First-principles data

FeS₂I (C2/m); PBEsol+DMFT; electronic heat capacity coefficient γ: 14.672 mJ/(mol K²)
Al₉Rh₂Y (I4₁/amd); DFT (r2SCAN); energy above hull: 64 meV/atom; cohesive energy: 4.53 eV/atom; states at Fermi level: 0.33 per eV per atom; unenhanced Sommerfeld coefficient: 9.2 mJ/(mol K²); density: 4.57 g/cm³
FeNi2Rh (I-4m2); DFT (r2SCAN); energy above hull: 46 meV/atom; cohesive energy: 4.94 eV/atom; states at Fermi level: 0.77 per eV per atom; unenhanced Sommerfeld coefficient: 7.32 mJ/(mol K²); density: 9.63 g/cm³
Ta₂Sc₄Ge₃C₃ (C2/c); DFT (r2SCAN); energy above hull: 65 meV/atom; cohesive energy: 6.34 eV/atom; states at Fermi level: 0.32 per eV per atom; unenhanced Sommerfeld coefficient: 9.1 mJ/(mol K²); density: 7.08 g/cm³; formation energy with spin-orbit coupling: -0.796 eV/atom
Au₂TiYGe₂ (P3m1), with the lattice vectors of YScAu₂Ge₂; PBEsol+DMFT; electronic heat capacity coefficient γ: 27.804 mJ/(mol K²)
Ca2Pd5Bi (I4mm); DFT (r2SCAN); energy above hull: 64 meV/atom; cohesive energy: 3.92 eV/atom; states at Fermi level: 0.54 per eV per atom; unenhanced Sommerfeld coefficient: 10.16 mJ/(mol K²); density: 9.00 g/cm³; formation energy with spin-orbit coupling: -0.531 eV/atom
CsK2Sb (Fm-3m); r2SCAN+rVV10; isochoric heat capacity (50 K): 65.2 J/(mol K); isochoric heat capacity (100 K): 88.4 J/(mol K); isochoric heat capacity (200 K): 96.8 J/(mol K); isochoric heat capacity (298 K): 98.4 J/(mol K); isochoric heat capacity (600 K): 99.6 J/(mol K); isochoric heat capacity (1000 K): 99.6 J/(mol K)
Nd3GaO6 (Cmc21); DFT (r2SCAN); isochoric heat capacity (50 K): 36 J/(mol K); isochoric heat capacity (100 K): 92 J/(mol K); isochoric heat capacity (200 K): 166 J/(mol K); isochoric heat capacity (298 K): 202 J/(mol K); isochoric heat capacity (600 K): 235 J/(mol K); isochoric heat capacity (1000 K): 244 J/(mol K)
3R-copper gallium oxide (CuGaO2); DFT (PBEsol); lowest optical phonon at the zone centre (negative if imaginary): 129.3 cm⁻¹; mean linear thermal expansion coefficient at 300 K: 6.876 10⁻⁶/K; thermal expansion coefficient across the c axis at 300 K: 9.254 10⁻⁶/K; thermal expansion coefficient along the c axis at 300 K: 2.119 10⁻⁶/K; mean Grüneisen parameter at 300 K: 1.104; heat capacity at constant pressure at 300 K: 78.16 J/(mol K)
PdBaAs₂ (Cmcm); PBEsol+DMFT; electronic heat capacity coefficient γ: 2.512 mJ/(mol K²)
Ti5Bi2As2 (Cmce); DFT (r2SCAN); energy above hull: 78 meV/atom; cohesive energy: 4.36 eV/atom; states at Fermi level: 0.63 per eV per atom; unenhanced Sommerfeld coefficient: 13.32 mJ/(mol K²); density: 7.80 g/cm³; formation energy with spin-orbit coupling: -0.593 eV/atom
WC-type NbN (P-6m2), at 2.5 GPa; DFT (PBEsol); entropy at 298.15 K: 27.64 J/(mol K); vs observed: NbN (phase not stated) at ambient pressure: standard entropy = 8.25 cal/(mol K) (298 K)
titanium monoboride (TiB) (Pnma); PBEsol+DMFT; electronic heat capacity coefficient γ: 2.674 mJ/(mol K²); vs observed: Sommerfeld coefficient = 2.96 mJ/(mol K²)
ScMgRbCl₆ (P3̄1c); r2SCAN+rVV10; isochoric heat capacity (50 K): 77.4 J/(mol K); isochoric heat capacity (100 K): 141.3 J/(mol K); isochoric heat capacity (200 K): 193.5 J/(mol K); isochoric heat capacity (298 K): 209.7 J/(mol K); isochoric heat capacity (600 K): 220.5 J/(mol K); isochoric heat capacity (1000 K): 223.2 J/(mol K)
Nb₃S₅ (P1); DFT (r2SCAN); energy above hull: 0.0 meV/atom; cohesive energy: 5.57 eV/atom; states at Fermi level: 0.06 per eV per atom; unenhanced Sommerfeld coefficient: 1.04 mJ/(mol K²); density: 4.95 g/cm³
InIrSr₄ (C2/c); DFT (r2SCAN); energy above hull: 40 meV/atom; cohesive energy: 3.10 eV/atom; states at Fermi level: 0.41 per eV per atom; unenhanced Sommerfeld coefficient: 5.76 mJ/(mol K²); density: 5.17 g/cm³; formation energy with spin-orbit coupling: -0.302 eV/atom